Simulation summary

compound & space group & functional & result \\
\hline
VMoO5F & No. 157 & r²SCAN+U & cell volume V 352.6 Å³; number of formula units Z 3; volume per atom 14.69 Å³ \\
cadmium dolomite (MgCd(CO3)2) & - & r²SCAN+rVV10 & unit cell volume (hexagonal axes) 304.2 Å³; number of formula units Z 3; volume per atom 10.14 Å³ \\
InGa5Al2As8 & No. 5 & PET-OMat-S (machine-learned potential) & volume of the conventional unit cell 781.8 Å³; number of formula units Z 2 \\
ZnIn2SiN4 & No. 111 & r²SCAN & cell volume 203.2 Å³; number of formula units Z 2 \\
NbTe3 & Cmcm & optB86b-vdW & volume of the unit cell 421.9 Å³; number of formula units Z 4 \\
Cs2GeCl2F4 & No. 139 & r²SCAN+rVV10 & unit cell volume 391.3 Å³; number of formula units Z 2; volume per atom 21.74 Å³ \\
CuAu-ordered Ga2SbAs & No. 115 & GGA-PBEsol & unit cell volume 103.1 Å³; number of atoms in the cell 4 \\
MgHg2Pb2Te5 & No. 44 & SevenNet-0+D3(BJ) (machine-learned potential) & cell volume V (Z = 2) 777.5 Å³ \\
cadmium aluminum selenide (CdAl2Se4) & No. 227 & SCAN & volume of the unit cell 1275 Å³; number of formula units Z 8; volume per atom 22.76 Å³ \\
LaNi2As2 & No. 69 & GGA-PBEsol & conventional cell volume 334.4 Å³; number of formula units Z 4; volume per atom 16.72 Å³ \\
Sr2Cu2ScAlN2 & No. 74 & GGA-PBEsol & cell volume V 577.0 Å³; number of formula units Z 4 \\
NiFe & Pm-3m & revPBE & unit cell volume (Z = 1) 24.05 Å³; volume per atom 12.03 Å³ \\